Simulation summary

Hf$_{3}$PdPt$_{2}$ZnIn$_{2}$ in Amm2 by DFT-r2SCAN → EFG tensor eigenvalue V$_{zz}$ for Pd 6.75 ×10²¹ V/m², palladium electric field gradient (EFG) asymmetry parameter 0.32, Pd quadrupolar coupling magnitude 108 MHz, highest Pd NQR frequency 31.7 MHz, EFG tensor eigenvalue V$_{zz}$ for Zn 1.52 ×10²¹ V/m², zinc electric field gradient (EFG) asymmetry parameter 0.48
ordered CoIn$_{0.5}$Ga$_{0.5}$ in P4/mmm by DFT-r2SCAN → EFG tensor eigenvalue V$_{zz}$ for Co -1.87 ×10²¹ V/m², cobalt electric field gradient (EFG) asymmetry parameter 0.87, Co quadrupolar coupling magnitude 19.0 MHz, highest Co NQR frequency 3.74 MHz, EFG tensor eigenvalue V$_{zz}$ for In -0.64 ×10²¹ V/m², indium electric field gradient (EFG) asymmetry parameter 0.47
SrCaPd2Zn2 in P-3m1 by DFT-r2SCAN → EFG tensor eigenvalue V$_{zz}$ for Zn 7.19 ×10²¹ V/m², zinc electric field gradient (EFG) asymmetry parameter 0.00, Zn quadrupolar coupling magnitude 21.2 MHz, highest Zn NQR frequency 6.36 MHz
La-Mg-Ga compound La$_{4}$MgGa in Pm by DFT-r2SCAN → EFG tensor eigenvalue V$_{zz}$ for Mg 0.71 ×10²¹ V/m², magnesium electric field gradient (EFG) asymmetry parameter 0.89, Mg quadrupolar coupling magnitude 3.42 MHz, highest Mg NQR frequency 0.920 MHz, EFG tensor eigenvalue V$_{zz}$ for Ga 6.86 ×10²¹ V/m², gallium electric field gradient (EFG) asymmetry parameter 0.07
Li$_{4}$IBrCl$_{2}$ in Pmn2$_{1}$ by r2SCAN+rVV10 → EFG tensor eigenvalue V$_{zz}$ for I -3.51 ×10²¹ V/m², iodine electric field gradient (EFG) asymmetry parameter 0.65, I quadrupolar coupling magnitude 58.4 MHz, highest I NQR frequency 16.4 MHz, EFG tensor eigenvalue V$_{zz}$ for Br 3.05 ×10²¹ V/m², bromine electric field gradient (EFG) asymmetry parameter 0.77
ScFe5Al7 in Imm2 by DFT-r2SCAN → EFG tensor eigenvalue V$_{zz}$ for Sc 0.86 ×10²¹ V/m², scandium electric field gradient (EFG) asymmetry parameter 0.36, Sc quadrupolar coupling magnitude 4.57 MHz, highest Sc NQR frequency 0.966 MHz
CuC10N2H8Cl4 in P-1 by r2SCAN+rVV10 → EFG tensor eigenvalue V$_{zz}$ for N -5.55 ×10²¹ V/m², nitrogen electric field gradient (EFG) asymmetry parameter 0.08, N quadrupolar coupling magnitude 2.74 MHz, highest N NQR frequency 2.11 MHz, EFG tensor eigenvalue V$_{zz}$ for Cu -9.87 ×10²¹ V/m², copper electric field gradient (EFG) asymmetry parameter 0.11
Zn2(BO3)Cl in R-3c by DFT-r2SCAN → EFG tensor eigenvalue V$_{zz}$ for Zn 3.42 ×10²¹ V/m², zinc electric field gradient (EFG) asymmetry parameter 0.00, Zn quadrupolar coupling magnitude 10.1 MHz, highest Zn NQR frequency 3.03 MHz, EFG tensor eigenvalue V$_{zz}$ for B 2.54 ×10²¹ V/m², boron electric field gradient (EFG) asymmetry parameter 0.00
yttrium nickel gallium germanide (Y$_{2}$NiGaGe$_{5}$) in Amm2 by DFT-r2SCAN → EFG tensor eigenvalue V$_{zz}$ for Ni -1.98 ×10²¹ V/m², nickel electric field gradient (EFG) asymmetry parameter 0.45, Ni quadrupolar coupling magnitude 7.74 MHz, highest Ni NQR frequency 4.00 MHz, EFG tensor eigenvalue V$_{zz}$ for Ga 10.4 ×10²¹ V/m², gallium electric field gradient (EFG) asymmetry parameter 0.65
manganese cobalt phosphide (MnCoP) in Pnma by DFT-r2SCAN → EFG tensor eigenvalue V$_{zz}$ for Mn -2.70 ×10²¹ V/m², manganese electric field gradient (EFG) asymmetry parameter 0.09, Mn quadrupolar coupling magnitude 21.5 MHz, highest Mn NQR frequency 6.45 MHz, EFG tensor eigenvalue V$_{zz}$ for Co 0.87 ×10²¹ V/m², cobalt electric field gradient (EFG) asymmetry parameter 0.25
Rb-Na-Ga-Bi compound Rb$_{2}$NaGaBi$_{2}$ in Ibam by r2SCAN+rVV10 → EFG tensor eigenvalue V$_{zz}$ for Bi -53.3 ×10²¹ V/m², bismuth electric field gradient (EFG) asymmetry parameter 0.24, Bi quadrupolar coupling magnitude 544 MHz, highest Bi NQR frequency 90.3 MHz
C12H8MnN8 in P21 by r2SCAN+rVV10 → EFG tensor eigenvalue V$_{zz}$ for Mn -1.83 ×10²¹ V/m², manganese electric field gradient (EFG) asymmetry parameter 0.60, Mn quadrupolar coupling magnitude 14.6 MHz, highest Mn NQR frequency 4.12 MHz
K3Sn(HF2)F6 in C2/c by DFT-r2SCAN → EFG tensor eigenvalue V$_{zz}$ for Sn 2.09 ×10²¹ V/m², tin electric field gradient (EFG) asymmetry parameter 0.54, EFG tensor eigenvalue V$_{zz}$ for H 0.79 ×10²¹ V/m², hydrogen electric field gradient (EFG) asymmetry parameter 0.27, H quadrupolar coupling magnitude 0.054 MHz, highest H NQR frequency 0.044 MHz